ordered RuGa0.75Al0.25 (No. 47), 99Ru nuclear gamma resonance (NGR) spectrum by r2SCAN -> mean isomer shift against Ru metal -0.53 mm/s
Au4Ag2LiCd2 (No. 8) by HSE06 -> density of states within about 0.4 eV of the Fermi level 0.232 states/eV per atom, energy of mixing from Au4Ag2Li3 and Au4Ag2Cd3 in the C2/m structure -9.003 meV/atom
NbVGaC (No. 164) by r2SCAN -> mean Bader charge (Nb) 1.23 e, mean Bader charge (V) 1.24 e, mean Bader charge (Ga) -0.65 e, mean Bader charge (C) -1.83 e
Ni4Zn (No. 87) by r2SCAN -> bulk modulus 196 GPa
CaLaNi4Ge4 (No. 123) by r2SCAN -> resistivity times mean free path along worst axis 13.5 ×10⁻¹⁶ Ω m²
Hf2Mn3Ir (No. 194) by r2SCAN -> shear modulus 86 GPa, Young's modulus 212 GPa
YBO3 (R-3c) by PBEsol, at the ground state's structure -> estimated depth of Ce³⁺'s 5d level below the conduction band 1.06 eV
Rb2CeScS4 (No. 10) by HSE06 -> computed least direct gap 2.55 eV
Mg2AgAlTe4 (No. 121) by vdW-DF3-opt2 -> formation energy -0.59 eV/atom
C9H15NO3 (No. 4) by r²SCAN+rVV10 -> energy above hull 179 meV/atom, cohesive energy 4.49 eV/atom, density 1.34 g/cm³
BaAgCrTe3 (No. 11), spins ferromagnetic by HSE06 (remark: doubtful: it includes the strain energy of another functional's geometry) -> formation energy -0.92 eV/atom
In0.3125Ga0.6875As/Al0.25Ga0.75As heterojunction, (001) orientation, at the in-plane lattice constant of In0.125Ga0.875As by HSE06+SOC -> electron barrier from the first layer into the second 0.453 eV, hole barrier from the first layer into the second 0.199 eV, computed first layer's gap 0.848 eV, computed second layer's gap 1.50 eV
Ca3AuSn2 (P4/mmm) by r2SCAN -> states at the Fermi level 0.44 per eV per atom
LaZn2 (No. 191) by r2SCAN -> field gradient Vzz (La) 1.87 ×10²¹ V/m², field gradient's asymmetry (La) 0.00, quadrupole coupling size (La) 9.30 MHz, highest NQR line (La) 1.99 MHz, field gradient Vzz (Zn) 7.90 ×10²¹ V/m², field gradient's asymmetry (Zn) 0.00
HfZr2N (No. 36) by PBEsol+SOC -> electron phonon coupling lambda 0.37, three lowest branches share of lambda 18 %, superconducting temperature 0.18 K, superconducting temperature anisotropic 0.22 K, superconducting temperature by McMillan's formula 0.20 K, superconducting temperature by Allen and Dynes formula 0.21 K
MoGaO2 (R-3m) by PET-MAD-S 1.6 (machine-learned potential) -> elastic constant C44 138.7 GPa, Poisson's ratio (Hill average) 0.217, longitudinal speed of sound in a polycrystal 6.511 km/s, transverse speed of sound in a polycrystal 3.916 km/s, elastic Debye temperature 576.5 K
BaAs2Te2Se6 (No. 2) by r²SCAN+rVV10 -> gap slope with pressure -118 meV/GPa, computed gap slope with log volume 2.51 eV, computed least direct gap slope with log volume 1.49 eV, hydrostatic bulk modulus 21.3 GPa
Ba4ZrO6 (No. 167), at 600 K by r2SCAN -> lattice thermal conductivity (a) 1.1 W/(m K), lattice thermal conductivity (b) 1.1 W/(m K), lattice thermal conductivity (c) 1.6 W/(m K)
SrLaBi (I4/mmm) by r2SCAN -> mean ε2 of the transitions between bands from 800 to 2500 nm 9.4, mean absorption of a small sphere in water from 700 to 1350 nm 9.57 μm² per μm³, mean absorption of a small sphere in water from 400 to 700 nm 12.4 μm² per μm³
CdBe4Te5 (No. 119) by r²SCAN+rVV10 -> highest mode slope 9.6 cm-1/GPa, highest mode Gruneisen parameter 1.04, least Gruneisen parameter of modes from 50 cm-1 0.0, bulk modulus 57 GPa
bixbyite In2O3 (Ia-3), C on O's site next to F on O's site by HSE06 -> net spin moment (charge +3) 0 μB, net spin moment (charge +1) 0 μB, net spin moment (charge -1) 0 μB
Ag3Hg2In3Te8 (No. 81) by r²SCAN+rVV10 -> mean Bader charge (Ag) 0.14 e, mean Bader charge (Hg) 0.17 e, mean Bader charge (In) 0.83 e, mean Bader charge (Te) -0.41 e
La2Si2O7 (lanthanum disilicate) (No. 1), at 600 K by r2SCAN -> cubic forces at classical thermal displacements percent of harmonic 19, four phonon percent of heat carrying phonons scattering 21, tunnelling percent of conductivity 40
Sr6Ge (No. 14) by r2SCAN (remark: the magnetic order is undecided) -> net magnetic moment 0.07 μB/atom